1. amorphous HfSiO4–crystalline RuW interface: r²SCAN with HSE06 band edges (remark: a learned potential made the glass; doubtful) hole barrier 4.349 eV
2. Ti2NbAl2 [Amm2, #38]: GGA-PBEsol volume 16.2 Å³/atom
3. BaCu2(AsO4)2 [P21/c]: HSE sizes of the largest moments within atomic spheres (Cu) 0.77 μB
4. FeCo6Ge3 [P2_1/m, #11]: r²SCAN field gradient Vzz (Fe) 3.01 ×10²¹ V/m², field gradient's asymmetry (Fe) 0.11